Calculated properties

PET-OMat-S+D3(BJ) (machine-learned potential) gives C3H6N8O (space group P21/c) (remark: without LO-TO splitting) a maximum zone-center phonon frequency (no LO-TO splitting) of 3268 cm^-1.
r2SCAN gives a (10$\bar{1}$1)-oriented YNi$_{6}$Ge$_{6}$ surface (space group P6/mmm) (film thickness 3.8 Å) an electronic density of states near the Fermi level (within about 0.2 eV) of 0.563 states/eV per atom.
r2SCAN predicts that MoRu3P2 (space group Pmc21) has a V/N of 13.3 A^3/atom.
r2SCAN gives V$_{5}$Si$_{2}$P (space group I4/mcm) a ρλ product along the least favorable axis of 11.5 ×10⁻¹⁶ Ω m².